First-principles data

crystal	symmetry	theory	result
Ac2CuPdO6	P21/c	r2SCAN+U	mean Bader effective charge Q_B of Cu 1.26 e; mean Bader effective charge Q_B of Pd 1.40 e; mean Bader effective charge Q_B of Ac 2.29 e; mean Bader effective charge Q_B of O -1.21 e
TaTeSe	P2₁/m	r2SCAN+rVV10	mean Bader effective charge Q_B of Ta 1.51 e; mean Bader effective charge Q_B of Te -0.62 e; mean Bader effective charge Q_B of Se -0.88 e
Cs2NaAs7	P21/c	r2SCAN+rVV10	mean Bader effective charge Q_B of Cs 0.77 e; mean Bader effective charge Q_B of Na 0.83 e; mean Bader effective charge Q_B of As -0.34 e
Ba₂Pd₃PtSb₄	P4̄m2	r²SCAN	mean Bader effective charge Q_B of Ba 1.30 e; mean Bader effective charge Q_B of Pd -0.60 e; mean Bader effective charge Q_B of Pt -0.91 e; mean Bader effective charge Q_B of Sb 0.02 e
Ca₂CoIr₂	Immm	r²SCAN	mean Bader effective charge Q_B of Ca 1.36 e; mean Bader effective charge Q_B of Co -0.03 e; mean Bader effective charge Q_B of Ir -1.34 e
Cs₂CeAg₂Se₄	C2/m	r2SCAN+rVV10	mean Bader effective charge Q_B of Cs 0.77 e; mean Bader effective charge Q_B of Ag 0.23 e; mean Bader effective charge Q_B of Ce 1.85 e; mean Bader effective charge Q_B of Se -0.96 e
Gd2V2O7	P-1	r2SCAN+U	mean Bader effective charge Q_B of Gd 2.22 e; mean Bader effective charge Q_B of V 2.11 e; mean Bader effective charge Q_B of O -1.24 e
Ti₄CoNi	F4̄3m	r²SCAN	mean Bader effective charge Q_B of Ti 0.99 e; mean Bader effective charge Q_B of Co -2.18 e; mean Bader effective charge Q_B of Ni -1.73 e
PdAuSn2	P-3m1	r²SCAN	mean Bader effective charge Q_B of Pd -0.59 e; mean Bader effective charge Q_B of Au -0.76 e; mean Bader effective charge Q_B of Sn 0.67 e
Sr₂MgAg₂	P4/mbm	r²SCAN	mean Bader effective charge Q_B of Sr 1.29 e; mean Bader effective charge Q_B of Mg 0.37 e; mean Bader effective charge Q_B of Ag -1.48 e
La₈PtIn₂	C2/m	r²SCAN	mean Bader effective charge Q_B of La 0.73 e; mean Bader effective charge Q_B of Pt -2.33 e; mean Bader effective charge Q_B of In -1.75 e
ZnScInTe₃	P2₁/m	r2SCAN+rVV10	mean Bader effective charge Q_B of Zn 0.52 e; mean Bader effective charge Q_B of Sc 1.68 e; mean Bader effective charge Q_B of In 0.58 e; mean Bader effective charge Q_B of Te -0.93 e
K2LiAl3F12	R-3m	r²SCAN	mean Bader effective charge Q_B of K 0.93 e; mean Bader effective charge Q_B of Li 0.93 e; mean Bader effective charge Q_B of Al 2.64 e; mean Bader effective charge Q_B of F -0.89 e
CaMgIn	P6̄2m	r²SCAN	mean Bader effective charge Q_B of Ca 1.31 e; mean Bader effective charge Q_B of Mg 1.19 e; mean Bader effective charge Q_B of In -2.50 e
CaPd₂Si₂	I4/mmm	r²SCAN	mean Bader effective charge Q_B of Ca 1.42 e; mean Bader effective charge Q_B of Pd -0.80 e; mean Bader effective charge Q_B of Si 0.09 e
RuRh₅Al₆	Immm	r²SCAN	mean Bader effective charge Q_B of Ru -2.31 e; mean Bader effective charge Q_B of Rh -2.06 e; mean Bader effective charge Q_B of Al 2.10 e
YRh2Sn	Fm-3m	r²SCAN	mean Bader effective charge Q_B of Y 1.65 e; mean Bader effective charge Q_B of Rh -0.94 e; mean Bader effective charge Q_B of Sn 0.24 e
FrRbO₂	C2/c	r2SCAN+rVV10	mean Bader effective charge Q_B of Fr 0.83 e; mean Bader effective charge Q_B of Rb 0.82 e; mean Bader effective charge Q_B of O -0.82 e
MnAgAu₄Al₂	R3̄m	r²SCAN	mean Bader effective charge Q_B of Mn 0.99 e; mean Bader effective charge Q_B of Ag 0.14 e; mean Bader effective charge Q_B of Au -1.15 e; mean Bader effective charge Q_B of Al 1.73 e
BaPt₃GeP	Cmcm	r²SCAN	mean Bader effective charge Q_B of Ba 1.42 e; mean Bader effective charge Q_B of Pt -0.68 e; mean Bader effective charge Q_B of Ge 0.40 e; mean Bader effective charge Q_B of P 0.22 e
KNpF₈	P4/nmm	r²SCAN	mean Bader effective charge Q_B of K 0.94 e; mean Bader effective charge Q_B of Np 3.30 e; mean Bader effective charge Q_B of F -0.53 e
ZnInCl3	P1	r2SCAN+rVV10	mean Bader effective charge Q_B of Zn 1.17 e; mean Bader effective charge Q_B of In 0.81 e; mean Bader effective charge Q_B of Cl -0.66 e
V₆Cr₅Ru	Immm	r²SCAN	mean Bader effective charge Q_B of V 0.58 e; mean Bader effective charge Q_B of Cr -0.35 e; mean Bader effective charge Q_B of Ru -1.69 e
Ti2CuGa	P4/mmm	r²SCAN	mean Bader effective charge Q_B of Ti 1.07 e; mean Bader effective charge Q_B of Cu -1.09 e; mean Bader effective charge Q_B of Ga -1.06 e
Mg₂PdIn₈	P4/mmm	r²SCAN	mean Bader effective charge Q_B of Mg 1.45 e; mean Bader effective charge Q_B of Pd -0.82 e; mean Bader effective charge Q_B of In -0.26 e
ZrSiSb₂	Pm	r²SCAN	mean Bader effective charge Q_B of Zr 1.49 e; mean Bader effective charge Q_B of Si -0.33 e; mean Bader effective charge Q_B of Sb -0.58 e
Ba₅Ga₄	C2/m	r²SCAN	mean Bader effective charge Q_B of Ba 0.96 e; mean Bader effective charge Q_B of Ga -1.20 e
Cu3SnSe3S	Cm	r²SCAN	mean Bader effective charge Q_B of Cu 0.49 e; mean Bader effective charge Q_B of Sn 1.27 e; mean Bader effective charge Q_B of Se -0.64 e; mean Bader effective charge Q_B of S -0.82 e
C₁₂H₁₂N₄O₄Zn	P1̄	r2SCAN+rVV10	mean Bader effective charge Q_B of Zn 1.29 e; mean Bader effective charge Q_B of C 0.17 e; mean Bader effective charge Q_B of O -0.64 e; mean Bader effective charge Q_B of N -0.43 e; mean Bader effective charge Q_B of H 0.08 e
Ba₃Ga₂Te₆	C2/c	r2SCAN+rVV10	mean Bader effective charge Q_B of Ba 1.44 e; mean Bader effective charge Q_B of Ga 0.69 e; mean Bader effective charge Q_B of Te -0.95 e
Zr2Ag	Cmcm	r²SCAN	mean Bader effective charge Q_B of Zr 0.53 e; mean Bader effective charge Q_B of Ag -1.06 e
CrRh5Pt2	I4/mmm	r²SCAN	mean Bader effective charge Q_B of Cr 1.04 e; mean Bader effective charge Q_B of Rh -0.12 e; mean Bader effective charge Q_B of Pt -0.23 e